When ThBiTe in P4/nmm is calculated with r2SCAN+rVV10, the cell volume (Z = 2) is 186.5 Å³ and the volume per atom is 31.08 Å³.
When Ga6As5Sb in Cm is calculated with PET-OMat-S (machine-learned potential), the unit cell volume is 596.0 Å³ and the number of formula units Z is 2.
When Ni3Ru7 in P-6m2 is calculated with PET-OMat-S (machine-learned potential), the unit cell volume is 130.4 Å³ and the number of atoms in the cell is 10.
We ran GGA-PBEsol on Ag3Pt in Pmmm and found that its unit cell volume (Z = 1) is 64.44 Å³.
When PtTi3Se8 in P-3m1 is calculated with BEEF-vdW (remark: doubtful: it relaxed to a cell whose proportions differ from the given one's by over 8%), the unit cell volume is 293.0 Å³ and the number of atoms in the cell is 12.
When SnZrO4 in C2 is calculated with r²SCAN, the unit-cell volume is 593.5 Å³ and the number of atoms in the cell is 24.
We ran WC on cubic perovskite cesium magnesium fluoride and found that its unit-cell volume (Z = 1) is 73.48 Å³.
When Na2YbWO8P in Ibca is calculated with r²SCAN, the cell volume (104 atoms) is 1470 Å³ and the volume per atom is 14.13 Å³.
We ran MACE-MPA-0 (machine-learned potential) on InCuCo in P3m1 and found that its conventional cell volume (3 atoms) is 43.78 Å³.
We ran GGA-PBEsol on SnSrBaS4 in P2_1/m and found that its cell volume V is 384.6 Å³ and its number of atoms in the cell is 14.
When InZr3N in Pm-3m is calculated with HSE, the unit-cell volume is 90.61 Å³ and the number of atoms in the cell is 5.
When BaSrSn in F-43m is calculated with GGA-PBEsol, the unit cell volume is 535.3 Å³ and the number of formula units Z is 4.
We ran GGA-PBEsol on Nb2Cu3O8 in P-1 and found that its unit cell volume (Z = 1) is 148.6 Å³.
When BaCaNiSbO6 in F-43m is calculated with HSE12, the unit cell volume (Z = 4) is 479.5 Å³ and the volume per atom is 11.99 Å³.
We ran r²SCAN on corundum-type titanium(III) oxide and found that its conventional cell volume (hexagonal axes) is 311.2 Å³ and its number of formula units Z is 6.
We ran MS1 on Ga3Se2 in R-3m and found that its cell volume (hexagonal axes) is 319.9 Å³ and its number of atoms in the cell is 15.
When InAlScYN4 in Cm is calculated with SevenNet-0 (machine-learned potential), the volume of the conventional unit cell is 192.0 Å³, the number of formula units Z is 2 and the volume per atom is 12.00 Å³.
When Sc5TaN6 in C2/m is calculated with r²SCAN, the unit cell volume (24 atoms) is 266.6 Å³.
When scheelite lanthanum niobate is calculated with GGA-PBEsol, the volume of the conventional unit cell is 331.6 Å³ and the number of formula units Z is 4.
When Ca4Po3S in Pm-3m is calculated with GGA-PBEsol, the unit cell volume (Z = 1) is 248.3 Å³ and the volume per atom is 31.04 Å³.
When GaB3P4 in P-43m is calculated with PBE+D3(BJ), the cell volume V (8 atoms) is 108.8 Å³.
When TcReBa2O6 in Fm-3m is calculated with r²SCAN, the unit cell volume is 526.0 Å³ and the number of atoms in the cell is 40.
We ran PET-OMat-S (machine-learned potential) on YC6 in Pm-3m and found that its conventional cell volume (Z = 1) is 65.71 Å³.
When delafossite CuRhO2 in R-3m is calculated with GGA-PBE, the unit cell volume (hexagonal axes, 12 atoms) is 144.8 Å³ and the volume per atom is 12.07 Å³.